| compound | space group | theory | result |
|---|---|---|---|
| Ag2SiSe3 | Cmc21 | r2SCAN | unit cell volume 593.7 Å³; number of formula units Z 4 |
| Pt$_{7}$Ni | Fm-3m | MACE-MPA-0 (machine-learned potential) | cell volume 486.5 Å³; number of formula units Z 4 |
| MgNb$_{2}$Co$_{3}$Sb$_{3}$ | Cc | r2SCAN | conventional cell volume 628.6 Å³; number of atoms in the cell 36 |
| Rb$_{4}$NaInLi$_{2}$Te$_{4}$ | I-42m | PBEsol | unit cell volume 850.2 Å³; number of formula units Z 2; volume per atom 35.42 Å³ |
| infinite-layer CaFeO$_{2}$ | P4/mmm | MACE-MPA-0 (machine-learned potential) | unit cell volume (4 atoms) 52.08 Å³ |
| Ti$_{2}$TaIn | P4/mmm | r2SCAN | unit cell volume 73.56 Å³; number of atoms in the cell 4 |
| rock-salt AgF | Fm-3m | PET-MAD-S 1.6 (machine-learned potential) | unit cell volume (8 atoms) 119.4 Å³; volume per atom 14.92 Å³ |
| FeSb$_{4}$ | C2/m | r2SCAN | unit cell volume 266.8 Å³; number of atoms in the cell 10; volume per atom 26.68 Å³ |
| La3O | R-3c | MACE-MPA-0 (machine-learned potential) | unit cell volume (hexagonal axes) 638.5 Å³; number of atoms in the cell 24 |
| Cd$_{2}$STe | R-3m | r2SCAN | unit cell volume (hexagonal axes) 577.2 Å³; number of formula units Z 6 |
| GdHO (gadolinium oxyhydride) | P4/nmm | r2SCAN | cell volume 82.62 Å³; number of atoms in the cell 6 |
| cubic BaSnO3 | Pm-3m | revPBE+D3 | volume of the unit cell (Z = 1) 71.65 Å³ |
| gray arsenic | R-3m | PET-OMat-S+D3(BJ) (machine-learned potential) | unit cell volume (hexagonal axes) 126.8 Å³; number of atoms in the cell 6 |
| Si5Ge11 | Pm | LDA | volume of the unit cell (16 atoms) 336.2 Å³ |
| NbTi5C3N3 | P4mm | LDA | unit cell volume (12 atoms) 115.6 Å³ |
| CsGaTe$_{2}$ | C2 | PBE | conventional cell volume 1330 Å³; number of formula units Z 8 |
| Rb$_{2}$UPu$_{2}$S$_{6}$ | C2/m | r²SCAN+rVV10 | cell volume V 672.3 Å³; number of formula units Z 2 |
| Na$_{2}$AuBi$_{3}$ZrS$_{8}$ | C2/m | PBEsol | unit cell volume (Z = 2) 708.0 Å³; volume per atom 23.60 Å³ |
| GdFeCoGe$_{2}$ | I-4m2 | SevenNet-l3i5 (machine-learned potential) | unit-cell volume (10 atoms) 162.2 Å³ |
| SnCuPF | P4/mmm | PBE | cell volume (Z = 1) 71.51 Å³ |
| SrIn$_{2}$As$_{2}$ | P6$_{3}$/mmc | PBEsol, at 300 K with vibrations, on the crystal relaxed again in that | conventional cell volume 281.5 Å³; number of formula units Z 2; volume per atom 28.15 Å³ |
| IrRhCdGa | F-43m | LDA | volume of the unit cell 233.2 Å³; number of atoms in the cell 16 |
| Sc$_{2}$Ru$_{3}$Al | P6$_{3}$/mmc | r2SCAN | unit-cell volume (Z = 2) 196.6 Å³ |
| MgZnBi4Se8 | R3m | MACE-MPA-0 (machine-learned potential) | cell volume (hexagonal axes) 1261 Å³; number of atoms in the cell 42; volume per atom 30.02 Å³ |